Simulation summary

PdAg<sub>2</sub>F<sub>7</sub> [C2/c, #15] was studied in r²SCAN, where its magnetisation μ<sub>0M</sub> equals 0.076 T.
Within r²SCAN, Ga<sub>8</sub>InRu<sub>3</sub>Y<sub>3</sub> [Pm-3m, #221] is found to have an intraband plasma frequency of 3.30 eV, a root mean square (RMS) electron velocity on the Fermi surface of 4.64 ×10⁵ m/s and a bulk resistivity × electron mean free path of 22.9 ×10⁻¹⁶ Ω m².
Sn replacing Sb (Sn<sub>Sb</sub>) in CuCaSb [P6<sub>3</sub>/mmc, #194] was studied in r²SCAN with HSE06 band edges, where its acceptor level (-/0) above E<sub>v</sub> equals 0.01 eV and its acceptor level (-/0) below E<sub>c</sub> equals 0.29 eV.
Within r²SCAN+rVV10, GaSr<sub>2</sub> [I4/mmm, #139] is found to have a number of electrons in occupied 4s states per Ga atom of 1.7, a number of electrons in occupied 4p states per Ga atom of 3.0 and a normalized first moment of the occupied Ga 4p projected density of states about E<sub>F</sub> of -1.14 eV.
Within HSE06, BeSe2 [C2/m] (remark: doubtful: it includes the strain energy of another functional's geometry) is found to have a ΔH<sub>f</sub> of -0.23 eV atom⁻¹.
SrZrP<sub>2</sub>O<sub>8</sub> [P-1, #2] was studied in r²SCAN, where its B/G equals 1.51, its longitudinal wave velocity equals 5.86 km s⁻¹, its sound velocity v<sub>T</sub> (shear mode) equals 3.48 km s⁻¹, its mean sound speed equals 3.85 km s⁻¹, its characteristic Debye temperature Θ equals 487 K and its minimum lattice thermal conductivity equals 1.3 W/m·K.
Hole carriers in silicon disulfide [P2<sub>1</sub>/c, #14] was studied in r²SCAN + SOC, where its maximum power factor divided by relaxation time at room temperature equals 20 ×10¹⁰ W/(m K² s), its maximum power factor divided by relaxation time at 600 K equals 32 ×10¹⁰ W/(m K² s) and its maximum power factor divided by relaxation time at 900 K equals 36 ×10¹⁰ W/(m K² s).
C<sub>14</sub>H<sub>10</sub>N<sub>2</sub>O<sub>9</sub>Re<sub>2</sub> [P-1, #2] was studied in r²SCAN+rVV10, where its mean Bader atomic volume of nitrogen equals 12.2 Å^3, its mean Bader atomic volume of hydrogen equals 6.3 Å^3, its mean Bader atomic volume of rhenium equals 15.2 Å^3, its mean Bader atomic volume of carbon equals 9.7 Å^3 and its mean Bader atomic volume of oxygen equals 19.3 Å^3.
ordered Cs<sub>0.25</sub>Na<sub>0.25</sub>K<sub>0.5</sub>I [P2/m, #10] was studied in HSE06, where its computed smallest valence-to-conduction band gap at the same k-point equals 4.519 eV.
ZrBaTe<sub>3</sub> [Pnma, #62] (start: r²SCAN) was studied in G0W0@r²SCAN, where its smallest direct quasiparticle gap from G0W0 on top of r2SCAN equals 0.17 eV and its ΔE<sub>g</sub> (direct minus fundamental, G0W0 from r²SCAN) equals 0.00 eV.
Li<sub>2</sub>BH<sub>6</sub>N [R-3, #148] was studied in HSE06, where its high-frequency dielectric constant equals 2.31, its n equals 1.52, its birefringence Δn equals 0.010, its normal-incidence reflectance below the band gap equals 0.042 and its electronic polarizability α<sub>e</sub> equals 6.39 Å³ per formula unit.
SrMo(PO4)2 [C2/m] was studied in r²SCAN+U, where its max. atomic moment equals 1.11 μ_B, its magnetisation μ<sub>0M</sub> equals 0.00 T and its magnetic energy difference ΔE = E<sub>other</sub> − E<sub>FM</sub> (lowest-energy other order) equals -5 meV per magnetic atom.
Within r²SCAN+U, Ni2CrV3(PO4)6 [P1] is found to have a computed direct gap E<sub>g</sub>^dir of 0.30 eV.
Within r²SCAN, Ag<sub>3</sub>La<sub>2</sub>Ca [P4/mmm, #123] is found to have a ΔH<sub>f</sub> of -0.27 eV atom⁻¹.
Within PBEsol, rubidium tetrabromopalladate [I4/mmm, #139] (remark: without LO-TO splitting) is found to have a highest Γ-point phonon frequency of 255 1/cm.
PdPtBr6 [R-3] was studied in SOGGA (remark: doubtful: a missing or small moment may come from starting with too little spin, or none), where its frequency of the lowest Γ-point optical mode (negative values denote imaginary frequencies) equals 53.50 1/cm.
Within r²SCAN+rVV10, a film of cubic Dy<sub>2</sub>O<sub>3</sub> (110) on orthorhombic ScAlO<sub>3</sub> (001) is found to have a work of separation of 2.03 J m⁻², a d<sub>min</sub> (film–substrate) of 2.00 Å and an interface dipole (ID) of -1.51 eV.
Within r²SCAN+rVV10 shifted to the HSE06 gap, C<sub>6</sub>H<sub>8</sub>Ag<sub>5</sub>N<sub>3</sub>O<sub>11</sub>S<sub>2</sub> [C2/m, #12] is found to have a refractive index in the long-wavelength limit of 1.91, a high-frequency dielectric constant of 3.64, a real part of the complex refractive index at 589 nm of 1.97, a long-wavelength birefringence of 0.108, a birefringence Δn at 589 nm of 0.132 and an Abbe number of 19.
AuPdSr<sub>2</sub>P<sub>2</sub> [P-6m2, #187] was studied in r²SCAN, where its bare intraband plasma frequency ħω_p equals 3.80 eV, its unscreened plasma energy (minimum over polarisation directions) equals 0.20 eV, its lowest-energy plasmon equals 1.70 eV, its transparency bandwidth above the plasmon resonance equals 0.00 eV, its α<sub>s</sub> (opaque sample) equals 57 % and its visible light transmission (VLT) through a 10 nm film equals 41 %.
Sn<sub>2</sub>InIr [Cmcm, #63] was studied in r²SCAN, where its V<sub>zz</sub> at the In nucleus equals 23.3 ×10²¹ V/m², its In-site field-gradient asymmetry parameter equals 0.60, its In NQCC (absolute value) equals 436 MHz, its maximum indium nuclear quadrupole resonance (NQR) frequency equals 70.4 MHz, its V<sub>zz</sub> at the Sn nucleus equals 8.79 ×10²¹ V/m² and its Sn-site field-gradient asymmetry parameter equals 0.00.
Within r²SCAN, Cu<sub>2</sub>Pt<sub>5</sub>Ge [Pbam, #55] is found to have a reflectance at 450 nm of 54 %, a reflectance at 550 nm of 60 %, a reflectance at 633 nm of 64 % and a reflectance at 650 nm of 64 %.
Within HSE06, BTl<sub>3</sub>Al<sub>3</sub>Sb<sub>7</sub> [R3m, #160] is found to have a computed E<sub>gap</sub> of 0.00 eV.
Mn<sub>4</sub>PrLaSi<sub>4</sub> [P4/mmm, #123] was studied in r²SCAN (remark: 4f moments left out), where its max. atomic moment equals 3.50 μ_B, its magnetisation μ<sub>0M</sub> equals 0.00 T, its absolute spin polarisation at the Fermi level equals 0.00 % and its magnetic energy difference ΔE = E<sub>other</sub> − E<sub>FM</sub> (lowest-energy other order) equals -113 meV per magnetic atom.
Within PBEsol, Pd<sub>3</sub>Co<sub>2</sub>Fe<sub>2</sub> [R3m, #160] is found to have a net magnetic moment μ of 1.41 Bohr magnetons per atom.
Within HSE06, tetraarsenic trisulfide [P2<sub>1</sub>3, #198] is found to have a computed direct gap E<sub>g</sub>^dir of 3.21 eV.
W<sub>2</sub>NiLa<sub>2</sub>Ba<sub>2</sub>O<sub>12</sub> [R-3m, #166] was studied in r²SCAN+U shifted to the HSE06 gap, where its refractive index in the long-wavelength limit equals 2.16, its high-frequency dielectric constant equals 4.69, its real part of the complex refractive index at 589 nm equals 2.22, its long-wavelength birefringence equals 0.065, its birefringence Δn at 589 nm equals 0.075 and its Abbe number equals 28.
Pt<sub>2</sub>Fe [Cmcm, #63] was studied in r²SCAN, where its iron 3d density of states at the Fermi energy per eV per iron atom equals 0.95 and its platinum 5d density of states at the Fermi energy per eV per platinum atom equals 0.37.
Within r²SCAN+U, NpAlAcO<sub>6</sub> [P312, #149] is found to have an avg. Bader charge (Al) of 2.59 e, an avg. Bader charge (Ac) of 2.41 e, an avg. Bader charge (Np) of 2.81 e and an avg. Bader charge (O) of -1.30 e.
Within HSE06, Y<sub>2</sub>MgF<sub>8</sub> [C2/m, #12] is found to have a computed E<sub>gap</sub> of 9.58 eV.
O replacing S (O<sub>S</sub>) in greenockite (cadmium(II) sulfide) (in the growth environment that most promotes this defect) was studied in r²SCAN+rVV10 with HSE06 band edges, where its E<sub>f</sub>(q = +2, E<sub>F</sub> = E<sub>VBM</sub>) equals 1.28 eV, its E<sub>f</sub>(q = 0, E<sub>F</sub> = E<sub>VBM</sub>) equals 0.49 eV and its E<sub>f</sub>(q = -1, E<sub>F</sub> = E<sub>VBM</sub>) equals 3.49 eV.
CaAgCs<sub>2</sub>F<sub>6</sub> [P4/mmm, #123] was studied in r²SCAN, where its nearest-neighbour bond length d(Ag–F) equals 2.17 Å, its nearest-neighbour bond length d(Ca–F) equals 2.25 Å and its nearest-neighbour bond length d(Cs–F) equals 3.11 Å.
Pd<sub>5</sub>Rh [P4/mmm, #123] was studied in r²SCAN, where its bare intraband plasma frequency ħω_p equals 6.41 eV, its unscreened plasma energy (minimum over polarisation directions) equals 6.03 eV, its lowest-energy plasmon equals 7.92 eV, its plasmonic quality factor −ε<sub>1</sub>/ε<sub>2</sub> at 633 nm equals 0.85, its α<sub>s</sub> (opaque sample) equals 24 % and its visible light transmission (VLT) through a 10 nm film equals 19 %.